Calculated properties

tetragonal Pd<sub>6</sub>FeTe (space group P4/mmm, No. 123) by r2SCAN → occupation n_5p per Te atom 3.9, E<sub>F</sub>-referenced center of mass of the occupied Te 5p partial DOS -5.22 eV
HoAsO4 (space group I41/amd) by r2SCAN → occupation n_5d per Ho atom 1.1, centroid of the occupied Ho 5d PDOS (E<sub>VBM</sub> = 0) -2.76 eV, occupation n_4s per As atom 0.5, centroid of the occupied As 4s PDOS (E<sub>VBM</sub> = 0) -7.89 eV, occupation n_4p per As atom 1.2, centroid of the occupied As 4p PDOS (E<sub>VBM</sub> = 0) -4.39 eV
tetragonal Sn<sub>2</sub>PtPdSr (space group P4/nmm, No. 129) by r2SCAN → occupation n_5p per Sn atom 2.9, E<sub>F</sub>-referenced center of mass of the occupied Sn 5p partial DOS -3.03 eV
orthorhombic Al<sub>5</sub>Ag<sub>2</sub>Ca (space group Immm, No. 71) by r2SCAN → occupation n_4d per Ag atom 9.7, E<sub>F</sub>-referenced center of mass of the occupied Ag 4d partial DOS -6.32 eV, occupation n_3p per Al atom 2.4, E<sub>F</sub>-referenced center of mass of the occupied Al 3p partial DOS -3.61 eV
orthorhombic In<sub>2</sub>PtBa (space group Cmcm, No. 63) by r2SCAN → occupation n_5p per In atom 2.3, E<sub>F</sub>-referenced center of mass of the occupied In 5p partial DOS -2.76 eV
monoclinic C<sub>12</sub>H<sub>10</sub>CdN<sub>2</sub>O<sub>8</sub> (space group P2/c, No. 13) by r2SCAN+rVV10 → occupation n_2p per N atom 2.2, centroid of the occupied N 2p PDOS (E<sub>VBM</sub> = 0) -6.59 eV, occupation n_1s per H atom 0.5, centroid of the occupied H 1s PDOS (E<sub>VBM</sub> = 0) -6.44 eV, occupation n_4d per Cd atom 10, centroid of the occupied Cd 4d PDOS (E<sub>VBM</sub> = 0) -6.55 eV
orthorhombic In<sub>2</sub>Po<sub>3</sub> (space group Imm2, No. 44) by r2SCAN+rVV10 → occupation n_5s per In atom 1.2, E<sub>F</sub>-referenced center of mass of the occupied In 5s partial DOS -6.02 eV, occupation n_5p per In atom 1.7, E<sub>F</sub>-referenced center of mass of the occupied In 5p partial DOS -4.31 eV, occupation n_6p per Po atom 4.2, E<sub>F</sub>-referenced center of mass of the occupied Po 6p partial DOS -2.75 eV
Cs2SrCd2Te4 (space group C2/m) by r2SCAN+rVV10 → occupation n_5p per Cs atom 6.0, centroid of the occupied Cs 5p PDOS (E<sub>VBM</sub> = 0) -8.51 eV, occupation n_4d per Cd atom 10, centroid of the occupied Cd 4d PDOS (E<sub>VBM</sub> = 0) -8.39 eV, occupation n_5s per Te atom 1.9, centroid of the occupied Te 5s PDOS (E<sub>VBM</sub> = 0) -10.17 eV
monoclinic GaZn<sub>3</sub>Pt<sub>2</sub>Ca<sub>2</sub> (space group Cm, No. 8) by r2SCAN → occupation n_5d per Pt atom 9.4, E<sub>F</sub>-referenced center of mass of the occupied Pt 5d partial DOS -3.46 eV, occupation n_3d per Zn atom 10, E<sub>F</sub>-referenced center of mass of the occupied Zn 3d partial DOS -7.31 eV, occupation n_4s per Ga atom 1.5, E<sub>F</sub>-referenced center of mass of the occupied Ga 4s partial DOS -6.38 eV
cubic HfSc<sub>6</sub>S<sub>8</sub> (space group Fm-3m, No. 225) by r2SCAN → occupation n_3d per Sc atom 1.9, occupation n_5d per Hf atom 3.0, occupation n_3p per S atom 4.7, E<sub>F</sub>-referenced center of mass of the occupied S 3p partial DOS -5.32 eV
tetragonal In<sub>8</sub>RhHo<sub>2</sub> (space group P4/mmm, No. 123) by r2SCAN → occupation n_5p per In atom 2.0, E<sub>F</sub>-referenced center of mass of the occupied In 5p partial DOS -3.37 eV
cubic Rh<sub>7</sub>Sc (space group Fm-3m, No. 225) by r2SCAN → occupation n_3d per Sc atom 1.8, E<sub>F</sub>-referenced center of mass of the occupied Sc 3d partial DOS -2.93 eV, occupation n_4d per Rh atom 8.2, E<sub>F</sub>-referenced center of mass of the occupied Rh 4d partial DOS -2.89 eV
ZrRuIrIn (space group F-43m) by r2SCAN → occupation n_4d per Zr atom 2.9, E<sub>F</sub>-referenced center of mass of the occupied Zr 4d partial DOS -3.36 eV, occupation n_4d per Ru atom 7.5, E<sub>F</sub>-referenced center of mass of the occupied Ru 4d partial DOS -2.49 eV, occupation n_5d per Ir atom 8.0, E<sub>F</sub>-referenced center of mass of the occupied Ir 5d partial DOS -3.38 eV
hexagonal Rh<sub>2</sub>SrSi (space group P6<sub>3</sub>/mmc, No. 194) by r2SCAN → occupation n_4d per Rh atom 8.6, E<sub>F</sub>-referenced center of mass of the occupied Rh 4d partial DOS -2.40 eV, occupation n_3p per Si atom 2.8, E<sub>F</sub>-referenced center of mass of the occupied Si 3p partial DOS -3.78 eV
tetragonal GaIn<sub>2</sub>La<sub>9</sub> (space group P4/mmm, No. 123) by r2SCAN → occupation n_5d per La atom 2.3, E<sub>F</sub>-referenced center of mass of the occupied La 5d partial DOS -1.05 eV, occupation n_4f per La atom 0.1, E<sub>F</sub>-referenced center of mass of the occupied La 4f partial DOS -0.75 eV, occupation n_5s per In atom 1.2, E<sub>F</sub>-referenced center of mass of the occupied In 5s partial DOS -5.16 eV
hexagonal PtBaP (space group P-6m2, No. 187) by r2SCAN → occupation n_5p per Ba atom 6.0, E<sub>F</sub>-referenced center of mass of the occupied Ba 5p partial DOS -13.27 eV, occupation n_5d per Pt atom 9.1, E<sub>F</sub>-referenced center of mass of the occupied Pt 5d partial DOS -3.19 eV, occupation n_3p per P atom 4.1, E<sub>F</sub>-referenced center of mass of the occupied P 3p partial DOS -3.14 eV
cubic UHO (space group F-43m, No. 216) by r2SCAN → occupation n_6d per U atom 1.7, E<sub>F</sub>-referenced center of mass of the occupied U 6d partial DOS -5.28 eV, occupation n_5f per U atom 3.1, E<sub>F</sub>-referenced center of mass of the occupied U 5f partial DOS -0.79 eV, occupation n_2p per O atom 4.6, E<sub>F</sub>-referenced center of mass of the occupied O 2p partial DOS -5.82 eV
tetragonal PdZr<sub>2</sub>H<sub>2</sub> (space group I4/mmm, No. 139) by r2SCAN → occupation n_4d per Zr atom 3.0, E<sub>F</sub>-referenced center of mass of the occupied Zr 4d partial DOS -2.67 eV, occupation n_4d per Pd atom 9.2, E<sub>F</sub>-referenced center of mass of the occupied Pd 4d partial DOS -3.83 eV, occupation n_1s per H atom 1.1, E<sub>F</sub>-referenced center of mass of the occupied H 1s partial DOS -6.22 eV
orthorhombic Cr<sub>2</sub>SeS<sub>2</sub> (space group Immm, No. 71) by r2SCAN → occupation n_3d per Cr atom 4.7, centroid of the occupied Cr 3d PDOS (E<sub>VBM</sub> = 0) -2.51 eV, occupation n_4p per Se atom 4.8, centroid of the occupied Se 4p PDOS (E<sub>VBM</sub> = 0) -2.55 eV, occupation n_3p per S atom 4.6, centroid of the occupied S 3p PDOS (E<sub>VBM</sub> = 0) -3.54 eV
C10H16N10S2Zn (space group C2/c) by r2SCAN+rVV10 → occupation n_1s per H atom 0.6, centroid of the occupied H 1s PDOS (E<sub>VBM</sub> = 0) -5.35 eV, occupation n_3p per S atom 4.3, centroid of the occupied S 3p PDOS (E<sub>VBM</sub> = 0) -1.45 eV
monoclinic Sn<sub>2</sub>Co<sub>2</sub>Ba (space group C2/c, No. 15) by r2SCAN → occupation n_5p per Sn atom 3.3, E<sub>F</sub>-referenced center of mass of the occupied Sn 5p partial DOS -2.47 eV
orthorhombic YBa<sub>2</sub>Sb<sub>2</sub> (space group Ibam, No. 72) by r2SCAN+rVV10 → occupation n_5p per Ba atom 6.0, E<sub>F</sub>-referenced center of mass of the occupied Ba 5p partial DOS -14.74 eV, occupation n_4d per Y atom 2.2, occupation n_5s per Sb atom 1.7, E<sub>F</sub>-referenced center of mass of the occupied Sb 5s partial DOS -9.36 eV, occupation n_5p per Sb atom 4.5
triclinic C<sub>12</sub>H<sub>7</sub>F<sub>4</sub>I<sub>2</sub>NO (space group P-1, No. 2) by r2SCAN+rVV10 → occupation n_2p per C atom 2.6, centroid of the occupied C 2p PDOS (E<sub>VBM</sub> = 0) -5.22 eV, occupation n_1s per H atom 0.7, centroid of the occupied H 1s PDOS (E<sub>VBM</sub> = 0) -5.59 eV, occupation n_2p per O atom 4.6, centroid of the occupied O 2p PDOS (E<sub>VBM</sub> = 0) -2.44 eV
cubic Al<sub>2</sub>CuTi<sub>3</sub>N (space group Fd-3m, No. 227) by r2SCAN → occupation n_3d per Ti atom 2.8, E<sub>F</sub>-referenced center of mass of the occupied Ti 3d partial DOS -1.87 eV, occupation n_3d per Cu atom 9.7, E<sub>F</sub>-referenced center of mass of the occupied Cu 3d partial DOS -4.02 eV, occupation n_3p per Al atom 2.6, E<sub>F</sub>-referenced center of mass of the occupied Al 3p partial DOS -3.23 eV
rhombohedral Ni<sub>9</sub>Y<sub>2</sub>Sr (space group R-3m, No. 166) by r2SCAN → occupation n_4d per Y atom 2.3, E<sub>F</sub>-referenced center of mass of the occupied Y 4d partial DOS -2.58 eV, occupation n_3d per Ni atom 8.9, E<sub>F</sub>-referenced center of mass of the occupied Ni 3d partial DOS -1.87 eV
monoclinic FeN<sub>3</sub>H<sub>9</sub>F<sub>3</sub> (space group P2<sub>1</sub>/c, No. 14) by r2SCAN+U+rVV10 → occupation n_3d per Fe atom 5.6, centroid of the occupied Fe 3d PDOS (E<sub>VBM</sub> = 0) -5.70 eV, occupation n_2p per N atom 4.4, centroid of the occupied N 2p PDOS (E<sub>VBM</sub> = 0) -4.75 eV, occupation n_1s per H atom 0.4, centroid of the occupied H 1s PDOS (E<sub>VBM</sub> = 0) -6.17 eV
monoclinic copper(II) orthovanadate (Cu<sub>3</sub>V<sub>2</sub>O<sub>8</sub>) (space group P2<sub>1</sub>/c, No. 14) by r2SCAN → occupation n_3d per Cu atom 9.2, centroid of the occupied Cu 3d PDOS (E<sub>VBM</sub> = 0) -2.22 eV, occupation n_3d per V atom 2.9, centroid of the occupied V 3d PDOS (E<sub>VBM</sub> = 0) -3.95 eV, occupation n_2p per O atom 4.9, centroid of the occupied O 2p PDOS (E<sub>VBM</sub> = 0) -3.43 eV
triclinic C<sub>8</sub>H<sub>10</sub>CuN<sub>6</sub>S<sub>2</sub> (space group P-1, No. 2) by r2SCAN+rVV10 → occupation n_3d per Cu atom 9.2, centroid of the occupied Cu 3d PDOS (E<sub>VBM</sub> = 0) -2.47 eV, occupation n_2p per C atom 2.5, centroid of the occupied C 2p PDOS (E<sub>VBM</sub> = 0) -5.10 eV, occupation n_2p per N atom 3.7, centroid of the occupied N 2p PDOS (E<sub>VBM</sub> = 0) -4.87 eV
Zr3Ru4Ga (space group P4/mmm) by r2SCAN → occupation n_4d per Zr atom 2.9, E<sub>F</sub>-referenced center of mass of the occupied Zr 4d partial DOS -2.77 eV, occupation n_4d per Ru atom 7.4, E<sub>F</sub>-referenced center of mass of the occupied Ru 4d partial DOS -2.44 eV, occupation n_4s per Ga atom 1.1, E<sub>F</sub>-referenced center of mass of the occupied Ga 4s partial DOS -7.27 eV
monoclinic niobium pentachloride (NbCl<sub>5</sub>) (space group P2<sub>1</sub>/c, No. 14) by r2SCAN+rVV10 → occupation n_4d per Nb atom 3.5, occupation n_3p per Cl atom 5.3, centroid of the occupied Cl 3p PDOS (E<sub>VBM</sub> = 0) -1.71 eV
hexagonal Sn<sub>2</sub>Ga<sub>3</sub>CuY<sub>3</sub> (space group P-62m, No. 189) by r2SCAN → occupation n_4p per Ga atom 2.2, E<sub>F</sub>-referenced center of mass of the occupied Ga 4p partial DOS -3.35 eV, occupation n_5s per Sn atom 1.3, E<sub>F</sub>-referenced center of mass of the occupied Sn 5s partial DOS -7.83 eV, occupation n_5p per Sn atom 2.9, E<sub>F</sub>-referenced center of mass of the occupied Sn 5p partial DOS -2.68 eV
BaPtBiAs (space group Cmcm) by r2SCAN+rVV10 → occupation n_6p per Bi atom 3.5, E<sub>F</sub>-referenced center of mass of the occupied Bi 6p partial DOS -3.46 eV, occupation n_4s per As atom 1.8, E<sub>F</sub>-referenced center of mass of the occupied As 4s partial DOS -10.81 eV, occupation n_4p per As atom 3.9, E<sub>F</sub>-referenced center of mass of the occupied As 4p partial DOS -2.95 eV